Calculated properties

r2SCAN+U gives Na2PbPuCl8 (sodium lead plutonium chloride) [P2/m, monoclinic] a VBM offset between the two spin channels of 0.00 eV and a conduction band edge splitting ΔEc between spin channels of 1.10 eV.